Computed values

r2SCAN+rVV10 predicts that LiCaSiPN4 (I-4) has a highest ¹⁴N NQR frequency of 1.693 MHz.